[r2SCAN] Ti2CO (Fd-3m): unit cell volume = 639.4 Å³, number of atoms in the cell = 64
[PBEsol] Zn4Si3GeO12 (R3): unit cell volume (hexagonal axes) = 521.6 Å³, number of formula units Z = 3
[r2SCAN+rVV10] BaCuSnSe3 (P21/m): unit-cell volume = 318.4 Å³, number of atoms in the cell = 12
[MACE-MPA-0+D3(BJ) (machine-learned potential)] indium antimonide-I: conventional cell volume = 278.0 Å³, number of formula units Z = 4
[PBEsol] Mg2Hg4SeS5 (Cm) (remark: doubtful: it relaxed to a cell whose proportions differ from the given one's by over 8%): conventional cell volume (Z = 2) = 597.7 Å³
[r2SCAN] LuBi3O6 (R-3): unit cell volume (hexagonal axes, Z = 6) = 1013 Å³, volume per atom = 16.89 Å³
[r2SCAN] Cd2HgSnTe4 (P1): conventional cell volume = 273.4 Å³, number of formula units Z = 1, volume per atom = 34.18 Å³
[PBEsol] TaRu2 (Cmmm): volume of the conventional unit cell = 176.8 Å³, number of atoms in the cell = 12
[r2SCAN+D3(BJ)-ATM] Y4Cd2MgZnAs4O4 (I-42m): unit cell volume = 580.8 Å³, number of atoms in the cell = 32
[rVV10] KZnP (P63/mmc): cell volume (6 atoms) = 147.5 Å³
[PBEsol] CaMg2Hf9C3 (P-3m1): conventional cell volume = 279.6 Å³, number of formula units Z = 1
[PBEsol] Ta2Re3W2 (Cm): unit cell volume = 219.4 Å³, number of formula units Z = 2
[HSE06+D3] Ba3Pb5O8 (I4mm): volume of the conventional unit cell = 639.6 Å³, number of formula units Z = 2
[PBEsol] In5GaBi6 (P-4m2): cell volume V = 341.9 Å³, number of atoms in the cell = 12
[HSE06] AuAlGeSe4 (C2): cell volume = 350.0 Å³, number of formula units Z = 2, volume per atom = 25.00 Å³
[PBEsol] Nb3TiO8 (P-43m): volume of the conventional unit cell (Z = 1) = 122.2 Å³
[rev-vdW-DF2] Hf3ZrS8 (R-3m): volume of the conventional unit cell (hexagonal axes) = 815.7 Å³, number of formula units Z = 3, volume per atom = 22.66 Å³
[r2SCAN] Y3Pd4In7 (C2/m): unit-cell volume (28 atoms) = 611.0 Å³
[PBEsol] CsRbO2 (Pmmn): volume of the conventional unit cell = 564.3 Å³, number of formula units Z = 6
[r2SCAN] Cs4AmO6 (R-3c): conventional cell volume (hexagonal axes, Z = 6) = 1587 Å³
[PBEsol] Pt2AuCu3Pd2 (Fmmm): volume of the unit cell (32 atoms) = 445.1 Å³
[PBEsol] Hf2Nb2VN5 (I4/mmm): unit cell volume = 210.6 Å³, number of formula units Z = 2
[r2SCAN] LiLu2BiO6 (P21/c): unit-cell volume (Z = 2) = 250.4 Å³
[r2SCAN] LuZnSi (I-4m2): unit cell volume (Z = 4) = 221.9 Å³